First-principles data

- rhombohedral La2Ru3Ir intermetallic [R-3m]: r2SCAN quadrupole coupling size (Ru) 79.4 MHz, highest NQR line (Ru) 23.8 MHz
- tetragonal Sr2NiSn8 intermetallic [P4/mmm]: r2SCAN quadrupole coupling size (Ni) 2.12 MHz, highest NQR line (Ni) 1.06 MHz
- tetragonal Ba4ZnBi4 intermetallic [P42/nmc]: r2SCAN+rVV10 quadrupole coupling size (Zn) 2.21 MHz, highest NQR line (Zn) 0.664 MHz, field gradient Vzz (Bi) -27.9 ×10²¹ V/m², field gradient's asymmetry (Bi) 0.85, quadrupole coupling size (Bi) 284 MHz, highest NQR line (Bi) 44.5 MHz
- Ca2Pd4CuAs3 [P-4m2]: r2SCAN quadrupole coupling size (Cu) 11.7 MHz, highest NQR line (Cu) 5.87 MHz
- Ni2AuGa [P4/mmm]: r2SCAN quadrupole coupling size (Ga) 4.08 MHz, highest NQR line (Ga) 2.04 MHz
- orthorhombic cesium zinc titanium sulfide (Cs2ZnTiS4) [Fddd]: r2SCAN+rVV10 quadrupole coupling size (Zn) 7.82 MHz, highest NQR line (Zn) 2.34 MHz, field gradient Vzz (Ti) 0.52 ×10²¹ V/m², field gradient's asymmetry (Ti) 0.20, quadrupole coupling size (Ti) 3.13 MHz, highest NQR line (Ti) 0.667 MHz
- tetragonal lanthanum platinum gallium germanide (LaPtGa2Ge) [I4mm]: r2SCAN quadrupole coupling size (Ga) 46.3 MHz, highest NQR line (Ga) 23.6 MHz, field gradient Vzz (Ge) -4.35 ×10²¹ V/m², field gradient's asymmetry (Ge) 0.00, quadrupole coupling size (Ge) 20.6 MHz, highest NQR line (Ge) 3.43 MHz
- CaCuGa [C2/m]: r2SCAN quadrupole coupling size (Cu) 13.8 MHz, highest NQR line (Cu) 7.58 MHz, field gradient Vzz (Ga) 4.12 ×10²¹ V/m², field gradient's asymmetry (Ga) 0.16, quadrupole coupling size (Ga) 17.0 MHz, highest NQR line (Ga) 8.56 MHz
- tetragonal TaCuZn intermetallic [I4mm]: r2SCAN quadrupole coupling size (Cu) 7.30 MHz, highest NQR line (Cu) 3.65 MHz, field gradient Vzz (Zn) -2.06 ×10²¹ V/m², field gradient's asymmetry (Zn) 0.00, quadrupole coupling size (Zn) 6.06 MHz, highest NQR line (Zn) 1.82 MHz
- tetragonal magnesium cobalt germanide (Mg2Co2Ge) [P4/mbm]: r2SCAN quadrupole coupling size (Co) 60.4 MHz, highest NQR line (Co) 12.3 MHz, field gradient Vzz (Ge) 13.9 ×10²¹ V/m², field gradient's asymmetry (Ge) 0.00, quadrupole coupling size (Ge) 65.7 MHz, highest NQR line (Ge) 11.0 MHz
- monoclinic F9Mo2O2Rb [P2/c]: r2SCAN+rVV10 quadrupole coupling size (Mo) 0.746 MHz, highest NQR line (Mo) 0.199 MHz, field gradient Vzz (O) -4.71 ×10²¹ V/m², field gradient's asymmetry (O) 0.08, quadrupole coupling size (O) 2.92 MHz, highest NQR line (O) 0.875 MHz
- Hf2NbZn2 [C2/m]: r2SCAN quadrupole coupling size (Nb) 86.6 MHz, highest NQR line (Nb) 14.4 MHz, field gradient Vzz (Zn) 4.90 ×10²¹ V/m², field gradient's asymmetry (Zn) 0.56, quadrupole coupling size (Zn) 14.5 MHz, highest NQR line (Zn) 4.12 MHz